First-principles data

Al2Zr5C3 (space group R-3m, No. 166) | r2SCAN meta-GGA | unit cell volume (hexagonal axes) 497.0 Å³ | number of atoms in the cell 30
Cu2Cd (space group I4/mmm, No. 139) | DFT (PBEsol) | unit cell volume (6 atoms) 84.47 Å³ | volume per atom 14.08 Å³
KCO2H (space group Cmcm, No. 63) | r2SCAN meta-GGA | unit cell volume (20 atoms) 273.6 Å³
NiAs-type AlAs (space group P63/mmc) | CHGNet 0.3.0 (machine-learned potential) | cell volume V 74.47 Å³ | number of formula units Z 2
Zn2SeTe (space group P2, No. 3) | MACE-MPA-0 (machine-learned potential) | conventional cell volume 288.0 Å³ | number of formula units Z 3
PdCo4Sc (space group P-6m2, No. 187) | r2SCAN meta-GGA | unit cell volume 83.46 Å³ | number of atoms in the cell 6
MoTaHfC3 (space group C2/m, No. 12) | vdW-DF-cx | unit-cell volume (24 atoms) 268.1 Å³
NiPtInSb (space group P3m1) | r2SCAN meta-GGA | unit-cell volume 149.8 Å³ | number of formula units Z 2
Fe2LaGe2 (space group I4/mmm, No. 139) | DFT (PBEsol) | cell volume (Z = 2) 167.0 Å³
Co4CdB4Pb (space group Cmmm) | PET-OMat-S (machine-learned potential) | cell volume (20 atoms) 223.6 Å³ | volume per atom 11.18 Å³
ZnAl4As4S (space group R3m) | MACE-MPA-0 (machine-learned potential) | unit-cell volume (hexagonal axes) 685.2 Å³ | number of atoms in the cell 30 | volume per atom 22.84 Å³
ThGeTe (space group I4/mmm, No. 139) | DFT (PBEsol) | conventional cell volume (Z = 4) 315.0 Å³
Ga7P2As4Sb (space group R3m, No. 160) | HSE12s | unit cell volume (hexagonal axes) 963.2 Å³ | number of atoms in the cell 42
Al3Ru2In (space group P4/mmm, No. 123) | HSE06 hybrid DFT | unit cell volume 90.20 Å³ | number of formula units Z 1 | volume per atom 15.03 Å³
Ag2ZnY3 (space group P-3m1, No. 164) | DFT (PBEsol) | volume of the unit cell 135.4 Å³ | number of atoms in the cell 6
FeHf3 (space group Pm-3n, No. 223) | AM05 (remark: not the ground state) | unit-cell volume (8 atoms) 144.7 Å³